Simulation summary

Crystal, Symmetry, Case, Method, Remark, Result
dirhodium trioxide(II), -, "H interstitial, growth conditions giving the lowest defect formation energy", r2SCAN with HSE06 band edges, further charges may be stable, formation energy with Fermi level at valence band top (charge +1) 0.70 eV
Sc6YBiO12, R-3, -, HSE06+BSE, -, binding energy of the lowest direct exciton 0.542 eV; energy of the lowest bright exciton 3.623 eV; refractive index at 589 nm with excitons 2.263
amorphous Ta2O5, -, "Sb at the Ta position, mean value for the sites sampled", DFT (r2SCAN), the same calculation in HSE06 failed its lab check; a learned potential made the glass, transition level above valence band (+1/0) 0.18 eV; transition level above valence band (0/-1) 2.95 eV; transition level above valence band (-1/-2) 1.81 eV; transition level above valence band (0/-2) 2.38 eV
"amorphous Si–K–Mg–O (24.8 at.% Si, 12.2 at.% K, 3.7 at.% Mg and 59.3 at.% O)", -, -, r2SCAN+rVV10, a learned potential made the glass; the cells have voids; this method failed its lab check; its conductivities tend to be low, Allen-Feldman thermal conductivity (600 K) 0.750 W/(m K)
MnFeSb6, C2/m, -, r2SCAN+rVV10, -, states at the Fermi level per eV per atom of its element (Mn 3d) 0.030; states at the Fermi level per eV per atom of its element (Fe 3d) 0.035; states at the Fermi level per eV per atom of its element (Sb 5s) 0.002; states at the Fermi level per eV per atom of its element (Sb 5p) 0.007
Rb3Sm2TmTe6, C2/m, -, r2SCAN+rVV10, -, nearest neighbours (Tm–Te) 3.07 Å; nearest neighbours (Sm–Te) 3.14 Å; nearest neighbours (Rb–Te) 3.60 Å
CuInHfS4, Imma, "In antisite on the Hf site, growth conditions giving the lowest defect formation energy", r2SCAN with HSE06 band edges, -, formation energy with Fermi level at valence band top (charge 0) 0.86 eV; formation energy with Fermi level at valence band top (charge -1) 0.88 eV
InGeO, P2/m, -, DFT (r2SCAN), -, density 5.65 g/cm³; energy above competing phases 12 meV/atom; cohesive energy 4.06 eV/atom
MgAlO(PO4), P21/c, -, DFT (r2SCAN), -, electron effective mass 0.49 m_e
RaSiAs2, I-42d, -, r2SCAN+rVV10, -, electron effective mass 0.44 m_e
AcAl2, P6/mmm, -, DFT (r2SCAN), -, formation energy -0.47 eV/atom
CeHo3S6, P21/m, at 300 kelvin, DFT (r2SCAN), -, cubic forces at classical thermal displacements percent of harmonic 17; four phonon percent of heat carrying phonons scattering 4; tunnelling percent of conductivity 6
BaSrCa2Sb2O, I4mm, -1.2% biaxial strain in the (001) plane, DFT (r2SCAN), -, lowest optical phonon at the zone centre (negative if imaginary) 65.62 cm⁻¹
KAgF4, I4/mcm, holes, r2SCAN+SOC, "The holes are so heavy that they may hop rather than move in bands, which the calculation assumes", Seebeck coefficient at 600 K (doping 1e+18 per cm³) 835 μV/K; Seebeck coefficient at 600 K (doping 1e+19 per cm³) 637 μV/K; Seebeck coefficient at 600 K (doping 1e+20 per cm³) 439 μV/K; Seebeck coefficient at 600 K (doping 1e+21 per cm³) 243 μV/K
Sr2ScNbO6, P21/c, negative charge carriers (e⁻), HSE06+SOC, -, Seebeck coefficient at 300 K (doping 1e+18 per cm³) -575 μV/K; Seebeck coefficient at 300 K (doping 1e+19 per cm³) -383 μV/K; Seebeck coefficient at 300 K (doping 1e+20 per cm³) -222 μV/K; Seebeck coefficient at 300 K (doping 1e+21 per cm³) -92 μV/K
TmNbO4, C2/c, at 300 K, DFT (r2SCAN), -, lattice thermal conductivity within one 100 nm grain (a) 4.1 W/(m K); lattice thermal conductivity within one 100 nm grain (b) 3.1 W/(m K); lattice thermal conductivity within one 100 nm grain (c) 4.2 W/(m K)